First-principles data

formula  space group  method  remark  net moment [μB/formula unit]
Ni6PdPt2  P42/mnm, no. 136  r2SCAN  -  5.88
Cu3CdTc4O12  Im-3, no. 204  r²SCAN+U  the magnetic order is undecided  0.00
BaSr4Te5  I4/mmm, no. 139  r²SCAN+rVV10  -  0.00
CsYMgTe3  Cmcm, no. 63  PBE  -  0.00